Computed values

orthorhombic WMoSe4 in Cmm2, (010) surface, outermost layer 2 Se, subsurface WMo / r²SCAN+rVV10 / surface energy: 0.18 J/m2
orthorhombic Ga4Al5 in Cmmm, (110) surface, outermost layer GaAl2, subsurface Ga / r²SCAN / surface energy: 0.68 J/m2
monoclinic SiP (silicon monophosphide) in Pm, (10-2) surface / r²SCAN (remark: may be polar) / surface energy: 0.78 J/m2
orthorhombic Zn2TiON2 in Cmc21, (100) surface / r²SCAN / surface energy: 1.23 J/m2
hexagonal CaGaSn in P63/mmc, (0001) surface / r²SCAN / surface energy: 0.76 J/m2
hexagonal Ti2BP in P63/mmc, (20-21) surface / r²SCAN / surface energy: 2.06 J/m2
cubic PaSi3 in Pm-3m, (211) surface / PBEsol / surface energy: 1.58 J/m2
orthorhombic CuCrRhSe4 in Imma, (211) surface / r²SCAN / surface energy: 0.77 J/m2
tetragonal PrNb2Ir2 in I4/mmm, (103) surface / r²SCAN / surface energy: 1.82 J/m2
trigonal Mo2Cr in P-3m1, (0001) surface, 7.9 Å thick layer / r²SCAN / surface energy: 3.15 J/m2
MnNi2Pt3 in Pmmm, (113) surface / r²SCAN / surface energy: 1.73 J/m2
PtCu3N in Pm-3m, (100) surface / r²SCAN / surface energy: 1.41 J/m2
hexagonal PtTl2 in P63/mmc, (11-21) surface / r²SCAN (remark: perhaps lowered by a distortion) / surface energy: 0.21 J/m2
pyrite-type SiN2, (110) surface, 6.3 Å thick layer / non-SCC DFTB (tight binding) / surface energy: -0.54 J/m2
orthorhombic Y2CrS4 in Pca21, (100) surface, outermost layer S, subsurface 2 S / r²SCAN / surface energy: 0.99 J/m2
TaGe in Pnma, (110) surface / r²SCAN / surface energy: 0.96 J/m2
NaSc2S3 in P-3m1, (01-11) surface / r²SCAN+rVV10 / surface energy: 0.87 J/m2
orthorhombic LuGaN2 in Pna21, (120) surface / r²SCAN / surface energy: 1.59 J/m2
tetragonal TaRu5Si4 in P4/mmm, (101) surface, 8.6 Å thick layer / PBEsol / surface energy: 3.00 J/m2
Mg3ZnO4 in Cm, (010) surface, 4.9 Å film / MACE-MPA-0 (machine-learned potential) / surface energy: 1.28 J/m2
orthorhombic IrCo in Pnma, (010) surface, 8.4 Å thick layer / PBEsol / surface energy: 2.56 J/m2
hexagonal LaSF (lanthanum sulfofluoride) in P63/mmc, (0001) surface / r²SCAN / surface energy: 0.76 J/m2
Cs4TeS in P4/mmm, (101) surface / r²SCAN / surface energy: 0.13 J/m2
hexagonal CrRu3 in P63/mmc, (0001) surface, 4.2 Å thick layer / WC (remark: doubtful: it includes the strain energy of another functional's geometry) / surface energy: 2.80 J/m2